r²SCAN run on CuCdNp2O8 (copper cadmium neptunium oxide) (Cmmm, No. 65) finished: electron effective mass me* along the b direction = 1.7 m_0, electron effective mass along the a axis = 2.1 m_0
r2SCAN+U run on La2MgFeO6 (lanthanum magnesium iron oxide) (C2/m, No. 12) finished: electron m* at 19° relative to the c axis = 23 m_0, electron effective mass me* along the b direction = 29 m_0
r2SCAN+rVV10 run on Ga4TeSe3 (P63mc) finished: in-plane (ab) electron effective mass = 0.15 m_0, electron effective mass along c = 0.17 m_0
r2SCAN+rVV10 run on Rb2AcUS4 (rubidium actinium uranium sulfide) (P2/m, No. 10) finished: electron effective mass me* along the b direction = 0.35 m_0, effective mass of electrons normal to the (100) plane = 0.53 m_0, electron effective mass along c = 0.76 m_0
r2SCAN+rVV10 run on Cs3Ce2YSe6 (cesium cerium yttrium selenide) (C2/m, No. 12) finished: electron effective mass me* along the b direction = 0.80 m_0, effective mass of electrons normal to the (100) plane = 0.80 m_0, electron effective mass along c = 0.82 m_0
r²SCAN run on LiSr2RuN4 (lithium strontium ruthenium nitride) (P21/m, No. 11) finished: electron effective mass me* along the b direction = 1.7 m_0, electron m* at 5° relative to the c axis = 7.5 m_0, mn* at 5° to the bc-plane normal = 29 m_0
r²SCAN run on RuSbTe (P21, No. 4) finished: electron effective mass me* along the b direction = 1.4 m_0, electron effective mass me* at 5° to [10−1] = 1.4 m_0, electron effective mass me* at 5° to [101] = 2.9 m_0
r2SCAN+U run on PbNi2F9 (C2) finished: electron effective mass me* along the b direction = 1.8 m_0, electron effective mass along the a axis = 6.3 m_0